Simulation summary

crystal, space group, functional, remark, bulk modulus divided by modulus of rigidity, longitudinal elastic wave velocity (vl) [km/s], transverse sound velocity [km/s], Debye-averaged speed of sound [km/s], ΘD [K], amorphous limit of the lattice thermal conductivity [W/(m K)]
Y6AgGa5, Cmmm, r2SCAN, "metallic, and in good metals electrons carry most of the heat", 1.94, 4.49, 2.48, 2.76, 289, 0.65
LaMg2Ag2Sn2, R-3m, r2SCAN, "metallic, and in good metals electrons carry most of the heat", 1.95, 4.09, 2.26, 2.52, 263, 0.59
Sr2Cu2AsP, P-6m2, r2SCAN, -, 1.41, 5.02, 3.03, 3.35, 359, 0.80
boron monosulfide (BS), P-3m1, r2SCAN+rVV10, -, 1.39, 6.64, 4.03, 4.45, 551, 1.4
FeN, F-43m, r2SCAN, -, 2.77, 6.86, 3.39, 3.80, 510, 1.5
Pd3PtCu4, P4/mmm, r2SCAN, "metallic, and in good metals electrons carry most of the heat", 4.45, 4.44, 1.85, 2.09, 263, 0.81
potassium metaborate (KBO2), R-3c, r2SCAN, -, 2.43, 4.92, 2.54, 2.84, 350, 0.95
C2H7ClN4O4S, P-1, r2SCAN+rVV10, -, 2.48, 3.83, 1.96, 2.20, 302, 0.92
TaNb2Mo, I4/mmm, r2SCAN, "metallic, and in good metals electrons carry most of the heat", 4.42, 4.86, 2.02, 2.29, 263, 0.74
La6PdGe2, P-62m, r2SCAN, "metallic, and in good metals electrons carry most of the heat", 2.88, 3.24, 1.58, 1.77, 171, 0.37
Sc2GeTe4, C2/m, r2SCAN+rVV10, -, 1.72, 3.75, 2.15, 2.39, 230, 0.47
CoSc7Br12, R-3, r2SCAN+rVV10, -, 1.45, 3.65, 2.19, 2.42, 243, 0.51
Ba6IrPdAu2, R3, r2SCAN, "metallic, and in good metals electrons carry most of the heat", 2.66, 2.43, 1.22, 1.36, 118, 0.23
potassium scandium diphosphate (KScP2O7), P21/c, r2SCAN, -, 1.37, 5.65, 3.44, 3.80, 467, 1.2
YbNi4As2, P42/mnm, r2SCAN, "metallic, and in good metals electrons carry most of the heat", 2.26, 5.00, 2.64, 2.95, 367, 1.0
Ti2CoIr2AgAl2, P-4m2, r2SCAN, "metallic, and in good metals electrons carry most of the heat", 2.46, 5.45, 2.80, 3.13, 384, 1.0
C26H32F2S2, P-1, r2SCAN+rVV10, -, 2.88, 3.53, 1.72, 1.93, 279, 0.91
lithium hexathiohypodiphosphate (Li4P2S6), P-3m1, r2SCAN, -, 1.39, 5.78, 3.50, 3.87, 443, 1.0
V8Ga, I4/mmm, r2SCAN, "metallic, and in good metals electrons carry most of the heat", 3.06, 5.81, 2.77, 3.12, 389, 1.1
Sr3FeN3, Cmcm, r2SCAN, -, 2.14, 5.10, 2.74, 3.06, 348, 0.86
LaAu2GaGe, P4/nmm, r2SCAN, "metallic, and in good metals electrons carry most of the heat", 2.59, 3.80, 1.92, 2.15, 233, 0.56
Ba2Ni2As2N, C2/m, r2SCAN, "metallic, and in good metals electrons carry most of the heat", 1.97, 4.06, 2.24, 2.49, 269, 0.62
Y2MnC2, C2/m, r2SCAN, "metallic, and in good metals electrons carry most of the heat", 1.50, 6.07, 3.61, 4.00, 469, 1.1
NdCr4Al8, I4/mmm, r2SCAN, "metallic, and in good metals electrons carry most of the heat", 1.14, 6.89, 4.38, 4.82, 563, 1.3